Task: estimate the DFT (PBE) result for CsNiBr$_{3}$ in #194.
Answer: unit cell volume 326.1 Å³, number of formula units Z 2 and volume per atom 32.61 Å³

Task: estimate the DFT (PBEsol) result for YIrInGa$_{4}$ in #123.
Answer: cell volume V (Z = 1) 130.4 Å³ and volume per atom 18.63 Å³

Task: estimate the DFT-LDA result for A15 V3Si in Pm-3n.
Answer: cell volume (Z = 2) 97.88 Å³

Q: What does DFT (PBEsol) give for K$_{2}$NaLiZn$_{2}$Se$_{4}$ in #21?
A: The cell volume is 477.1 Å³ and the number of formula units Z is 2.

Task: estimate the DFT-LDA result for ordered Ti$_{0.5}$Zr$_{0.5}$Se$_{0.5}$Te$_{1.5}$ in #156.
Answer: unit cell volume (6 atoms) 153.5 Å³

Q: What does SCAN+rVV10 give for PdIn in #194?
A: The unit-cell volume is 79.42 Å³, the number of atoms in the cell is 4 and the volume per atom is 19.86 Å³.

Q: What does r2SCAN meta-GGA give for Y12Ga7 in Im-3?
A: The volume of the conventional unit cell is 1018 Å³, the number of formula units Z is 2 and the volume per atom is 26.78 Å³.

Q: What does DFT-LDA give for YNiSb in #216?
A: The cell volume (12 atoms) is 239.7 Å³.

Task: estimate the SevenNet-0 (machine-learned potential) result for HfTaCoSi$_{2}$ in #119.
Answer: unit cell volume 153.8 Å³ and number of atoms in the cell 10

Task: estimate the r2SCAN meta-GGA result for alpha-CuInSe$_{2}$.
Answer: volume of the conventional unit cell (16 atoms) 393.3 Å³ and volume per atom 24.58 Å³

Task: estimate the PET-MAD-S 1.6 (machine-learned potential) result for PtHg2Zn3 in P4/mmm.
Answer: unit cell volume (6 atoms) 103.1 Å³

Q: What does rVV10 give for MnCoZn$_{2}$ in #123?
A: The unit cell volume (Z = 1) is 52.05 Å³.

Q: What does r²SCAN+rVV10 give for LiWN2 in P63/mmc?
A: The unit cell volume is 76.16 Å³, the number of formula units Z is 2 and the volume per atom is 9.520 Å³.

Task: estimate the r²SCANh result for BaSbO3 in Fm-3m.
Answer: unit cell volume (40 atoms) 606.0 Å³

Q: What does r²SCAN+U give for Fe$_{2}$BP$_{3}$O$_{12}$ in #176?
A: The volume of the conventional unit cell (36 atoms) is 416.2 Å³.

Q: What does DFT (PBEsol) give for NbMnCoAl in #216?
A: The conventional cell volume is 203.3 Å³ and the number of formula units Z is 4.

Task: estimate the DFT (PBE) result for wurtzite MgSe.
Answer: unit cell volume (4 atoms) 107.6 Å³

Task: estimate the r2SCAN meta-GGA result for LaIr2Al2 in P4/nmm.
Answer: volume of the conventional unit cell (Z = 2) 188.9 Å³

Q: What does r2SCAN meta-GGA give for TiMo$_{2}$AlC$_{2}$ MAX phase?
A: The volume of the unit cell is 144.8 Å³ and the number of atoms in the cell is 12.

Q: What does DFT (PBEsol) give for half-Heusler LiInSn?
A: The unit-cell volume is 298.2 Å³ and the number of atoms in the cell is 12.

Task: estimate the r2SCAN meta-GGA result for wurtzite MgO in P63mc.
Answer: unit cell volume (Z = 2) 46.93 Å³

Q: What does r2SCAN meta-GGA give for alpha-ScO(OH)?
A: The cell volume (Z = 4) is 158.2 Å³ and the volume per atom is 9.890 Å³.

Task: estimate the DFT (PBEsol) result for AgBi3S5 in C2/m.
Answer: unit-cell volume 862.6 Å³, number of formula units Z 4 and volume per atom 23.96 Å³

Q: What does DFT (PBEsol) give for Co$_{4}$Au$_{5}$ in #139?
A: The unit-cell volume (Z = 2) is 258.7 Å³.

Q: What does r2SCAN meta-GGA give for Mg2BeCd2HgSe6 in Pm?
A: The volume of the unit cell is 310.6 Å³, the number of formula units Z is 1 and the volume per atom is 25.88 Å³.

Task: estimate the GFN1-xTB (tight binding) result for zinc-blende BP in F-43m.
Answer: conventional cell volume (Z = 4) 95.74 Å³

Task: estimate the DFT (PBEsol) result for Mn$_{2}$FeSi in #123.
Answer: unit cell volume 44.35 Å³ and number of formula units Z 1

Q: What does OFR2 give for Ag8SnSe6 in Pmn21?
A: The cell volume (Z = 2) is 673.8 Å³.

Q: What does MACE-MPA-0 (machine-learned potential) give for InAl2GaSe6 in R3?
A: The volume of the unit cell (hexagonal axes, 30 atoms) is 673.9 Å³ and the volume per atom is 22.46 Å³.

Task: estimate the HSE06 hybrid DFT result for TiZnPb$_{2}$ in #123.
Answer: unit cell volume 87.86 Å³ and number of atoms in the cell 4

Q: What does PBE+D3(BJ) give for TaSnS$_{4}$ in #10?
A: The cell volume V (Z = 1) is 127.7 Å³ and the volume per atom is 21.28 Å³.

Q: What does optB88-vdW give for cubic Laves phase GdRh$_{2}$?
A: The cell volume V is 432.2 Å³ and the number of formula units Z is 8.